First-principles data

[GFN1-xTB (tight binding)] Ga3P2As in P3m1, no. 156: cell volume V = 137.8 Å³, number of formula units Z = 1
[r2SCAN] intermetallic SrPdZn in P6_3/mmc, no. 194: volume of the conventional unit cell = 143.2 Å³, number of atoms in the cell = 6
[PBE] cesium strontium chloride (CsSrCl3) in P1, no. 1: unit cell volume (5 atoms) = 186.5 Å³
[AM05] barium iridium zinc nitride (Ba2IrZnN) in P4/mmm, no. 123: cell volume V = 122.9 Å³, number of formula units Z = 1
[r2SCAN] intermetallic LiIrSc2 in Fm-3m, no. 225: volume of the unit cell = 276.9 Å³, number of formula units Z = 4
[r2SCAN] Ta4Mo3 in C2/m: unit-cell volume = 235.9 Å³, number of formula units Z = 2
[r2SCAN+rVV10] Ge4SSe3 in Pm, no. 6: cell volume V = 185.0 Å³, number of formula units Z = 1, volume per atom = 23.13 Å³
[PBEsol] intermetallic Ca3Al4Cd2 in P-62m, no. 189: volume of the unit cell (Z = 1) = 205.0 Å³